{"formula": "Fm-3m BaF2 (111)/Fd-3m Si (111)", "xc": "r2SCAN+rVV10 with HSE06 band edges", "hole barrier from BaF2 into Si [eV]": -6.17, "electron barrier from Si into BaF2 [eV]": 1.55}
{"formula": "I-42d MgSiAs2 (001)/F-43m ZnSe (100), fit 2", "xc": "r2SCAN+rVV10 with dielectric-dependent hybrid r2SCAN band edges", "remark": "not checked against measurements", "hole barrier from MgSiAs2 into ZnSe [eV]": 0.51, "electron barrier from ZnSe into MgSiAs2 [eV]": -0.26}
{"formula": "P-43m Cu3VSe4(110) on P63/mmc LiO(11-20)", "xc": "r2SCAN+rVV10 with HSE06 band edges", "hole barrier from Cu3VSe4 into LiO [eV]": 1.66, "electron barrier from LiO into Cu3VSe4 [eV]": -1.01}
{"formula": "Fdd2 Ag2O3(110) on P63/m Si3N4(10-10)", "xc": "r2SCAN+rVV10 with HSE06 band edges", "hole barrier from Ag2O3 into Si3N4 [eV]": 0.222, "electron barrier from Si3N4 into Ag2O3 [eV]": -3.87}
{"formula": "Fm-3m RbCl (100)/Cmc21 Si2N2O (010)", "xc": "r2SCAN+rVV10 with HSE06 band edges", "hole barrier from RbCl into Si2N2O [eV]": -1.18, "electron barrier from Si2N2O into RbCl [eV]": -1.53}
{"formula": "Fm-3m MgO (100)/Fm-3m BaSe (100)", "xc": "r2SCAN+rVV10 with HSE06 band edges", "hole barrier from MgO into BaSe [eV]": -1.61, "electron barrier from BaSe into MgO [eV]": 2.42}
{"formula": "R-3 CaSnO3 (0001)/Fm-3m Xe (111)", "xc": "r2SCAN+rVV10 with HSE06 band edges", "hole barrier from CaSnO3 into Xe [eV]": 1.78, "electron barrier from Xe into CaSnO3 [eV]": -0.386}
{"formula": "Fd-3m Ge (110)/P-4m2 Ga2AsP (112) [zincblende (110)], fit 2", "xc": "r2SCAN+rVV10 with dielectric-dependent hybrid r2SCAN band edges", "remark": "not checked against measurements", "hole barrier from Ge into Ga2AsP [eV]": 0.88}
{"formula": "I-42d CuAlSe2 (110)/I-42d ZnGeAs2 (110)", "xc": "HSE", "remark": "not checked against measurements", "hole barrier from CuAlSe2 into ZnGeAs2 [eV]": -0.70, "electron barrier from ZnGeAs2 into CuAlSe2 [eV]": 0.56}
{"formula": "Pnnm CaCl2 (110)/P21 Te2O5 (10-1)", "xc": "r2SCAN+rVV10 with HSE06 band edges", "hole barrier from CaCl2 into Te2O5 [eV]": 0.37, "electron barrier from Te2O5 into CaCl2 [eV]": 4.08}
{"formula": "P21/c TaON (100)/Fd-3m C (100)", "xc": "r2SCAN+rVV10 with HSE06 band edges", "hole barrier from TaON into C [eV]": -1.66, "electron barrier from C into TaON [eV]": -3.89}
{"formula": "F-43m BeTe (110)/I-42d CuAlSe2 (110), fit 3", "xc": "HSE", "remark": "this method missed its lab check", "hole barrier from BeTe into CuAlSe2 [eV]": 0.67, "electron barrier from CuAlSe2 into BeTe [eV]": 0.75}